r2SCAN run on Li₄Ca₃O₅ (R3̄m, no. 166) finished: cell volume V (hexagonal axes, Z = 3) = 394.9 Å³
PBEsol run on SbNbS₄ (Cmmm, no. 65) finished: cell volume (12 atoms) = 270.1 Å³
HSE06 run on Ti₄SiC₂As (P6̄m2, no. 187) finished: cell volume V (8 atoms) = 102.9 Å³
MACE-MPA-0 (machine-learned potential) run on Mg2Lu3In (Cmmm) finished: unit-cell volume = 307.3 Å³, number of formula units Z = 2
PET-OMat-S (machine-learned potential) run on SiWO5 (Pm) finished: volume of the unit cell (Z = 1) = 98.86 Å³, volume per atom = 14.12 Å³
r2SCAN run on TiNbS2 (P-6m2) finished: volume of the conventional unit cell = 60.84 Å³, number of atoms in the cell = 4
r2SCAN+SOC run on HgScAu₂Si₂ (P6̄m2, no. 187) finished: volume of the unit cell (Z = 1) = 109.7 Å³, volume per atom = 18.28 Å³
r2SCAN+rVV10 run on W₃Si₄O₈S₆ (P1̄, no. 2) finished: conventional cell volume (Z = 2) = 665.7 Å³